Calculated properties

Ba2NiH5 (space group P4/nmm, no. 129) by r2SCAN => bulk modulus 39 GPa